Computed values

Q: What does r2SCAN give for a (100) slab of Ni-Al compound Ni7Al in I4/mmm (3.5 Å thick layer)?
A: The mean nearest-neighbor separation is 2.372 Å, the z_max − z_min of the slab's atomic positions is 2.050 Å and the shortest interatomic distance is 2.335 Å.

Q: What does r2SCAN give for the Y-Fe-Al compound YFe5Al in Pnma?
A: The formation energy from the elements is -0.07 eV/atom.